Simulation summary

Compound & Space group & Case & Functional & Remark & Result & experiment \\
\hline
MnO$_{3}$Rh & R$\bar{3}$ & - & r2SCAN+U & - & crystal density 6.44 g cm⁻³; energy relative to the most stable decomposition products 43 meV atom⁻¹; N(E$_{F}$) 0.34 per eV per atom & - \\
rock salt FLi(001) & - & 5.9 Å thick film & MS2 & doubtful: it includes the strain energy of another functional's geometry & E$_{surf}$ 0.33 J/m² & FLi (Fm-3m): surface energy = 0.34 J/m² (experimental) \\
K$_{4}$Lu$_{9}$Na$_{5}$O$_{18}$ & P31m & - & r2SCAN meta-GGA & - & net spin moment 0.00 Bohr magnetons per atom & - \\
NaCl-type SbSc & - & biaxially strained by +1% in the (110) plane, cell otherwise fixed & GGA-PBEsol & - & lowest zone-center optical phonon frequency (negative if imaginary) 208.6 cm-1; λ$_{ep}$ 0.118; electron mean free path at 300 K 24.79 nm & - \\